Computed values

1. Hf4CN3 in Pm-3m, cubic: anisotropic Eliashberg theory in PBEsol superconducting temperature by anisotropic Eliashberg theory 3.4 K
2. ZrSi5C6 in P3m1, trigonal: GGA-PBE (remark: doubtful: the cell is unstable against strain in DFT) elastic constant C11 391.0 GPa, elastic constant C12 104.0 GPa, elastic constant C13 63.85 GPa, elastic constant C33 472.4 GPa, elastic constant C44 -2305 GPa
3. SrMgSnS4 in Ama2: r2SCAN+rVV10 volume 25.2 Å³/atom
4. SrHgSn in P63mc, hexagonal: r2SCAN+rVV10 density 7.90 g/cm³, energy above competing phases -39 meV/atom, cohesive energy 2.72 eV/atom, states at Fermi level 0.08 per eV per atom
5. LiAlF4 (lithium aluminum tetrafluoride) in I-4, tetragonal: HSE calculated band gap 9.35 eV
6. Ag4I3Br in Pm-3m, cubic, gap: HSE06, wavelength: 589, thickness: 500: an independent-particle absorption spectrum (r2SCAN+rVV10, shifted to HSE06's gap) calculated height of the onset of absorption above the band gap 2.33 eV, spread of the onset of absorption between polarisations 0.00 eV, absorption coefficient at 589 nm 0.00 per μm, limiting solar efficiency of a film 500 nm thick 0.4 %, refractive index at 589 nm 2.60, birefringence at 589 nm 0.000
7. Ba3SrO4 in Pmmm: r²SCAN magnetic moment 0.00 μB/atom
8. GaBAs2 in P-4m2: PET-OMAD-S (machine-learned potential) volume 17.8 Å³/atom
9. nitratine (nitrate of soda) in R-3c, rhombohedral, (0001) plane strained biaxially by -2.4%: PBE+D3 energy relative to the unstrained cell 2.952 meV/atom, mean in-plane stress, positive in tension -1.573 GPa
10. InAl2AsBi2 in Cm, monoclinic: GGA-PBEsol bulk modulus 47 GPa
11. wurtzite ZnO in P63mc, +1.2% biaxial strain in the (0001) plane: GGA-PBEsol transverse speed of sound in a polycrystal 2.670 km/s, elastic Debye temperature 392.1 K [lab value: unstrained ZnO (P63mc): transverse speed of sound 2.945 km/s (single crystal, thickness shear mode); unstrained ZnO (wurtzite, P63mc): Debye temperature 416 K (extrapolated to 0 K)]
12. Tl3NbTe4 in I-43m, cubic: r2SCAN with spin-orbit coupling share of the conduction edge's spins on one axis in r2SCAN 100 %, spin splitting at the conduction edge in r2SCAN 130 meV, spin splitting at the valence edge in r2SCAN 0.000 meV, linear coefficient of the conduction edge's spin splitting in r2SCAN 1.40 eV Å, valley splitting of the valence edge in r2SCAN 0.000 meV